Computed values

Sc8S5O7 (space group C2, monoclinic) was studied in MACE-MPA-0 (machine-learned potential), where its cell volume equals 652.1 Å³ and its number of atoms in the cell equals 40. Within r²SCAN, ZnGeO3 (zinc metagermanate) (space group Amm2, orthorhombic) is found to have a cell volume of 142.7 Å³ and a number of formula units Z of 2.